crystal, space group, system, method, result
Fe5Sn, C2/m, -, DFT-r2SCAN, elastic constant C46 20.1 GPa
MgFeNi2C, P4/mmm, "-1.5% uniaxial strain along [100], other dimensions held", DFT-r2SCAN, electronic density of states near the Fermi level (within about 0.2 eV) 0.548 states/eV per atom; spin polarisation of the electronic states near the Fermi level 15.03 %; maximum atom-resolved spin moment 2.378 μB
C3TaTi5, C2/m, -, DFT-r2SCAN, ε′(633 nm) 5.7; Im(ε) at 633 nm 15
CaMg6O8Zn, P4/mmm, temperature: 300 K, DFT-r2SCAN, "phonon thermal conductivity along the a axis 12 W/(m·K); κL,b 12 W/(m·K); lattice part of the thermal conductivity along c 12 W/(m·K)"
AsBaMgPSr, Cmc21, electrons as charge carriers, r2SCAN + spin-orbit coupling, thermoelectric power (TEP) at 900 K with doping of 1e+18 per cubic centimetre -555 μV/K; thermoelectric power (TEP) at 900 K with doping of 1e+19 per cubic centimetre -360 μV/K; thermoelectric power (TEP) at 900 K with doping of 1e+20 per cubic centimetre -182 μV/K; thermoelectric power (TEP) at 900 K with doping of 1e+21 per cubic centimetre -89 μV/K
AgCu2Pd3, P-3m1, -, HSEsol+SOC, volume per atom 14 Å^3/atom
SrVTeO6, P312, -, DFT-r2SCAN, Bader volume averaged over Sr sites 17.8 Å^3; Bader volume averaged over V sites 6.9 Å^3; Bader volume averaged over Te sites 8.7 Å^3; Bader volume averaged over O sites 15.0 Å^3
AgF2K, R-3m, -, DFT-r2SCAN, minimum optical phonon frequency ω_min at the Γ point (imaginary modes negative) 85.83 cm⁻¹; direction-averaged optical dielectric constant 2.470; direction-averaged n(0) 1.572; ne − no -0.068